Q: What does rev-vdW-DF2 give for SiSeS in Pmmn?
A: The ΔH_f is -0.47 eV per atom.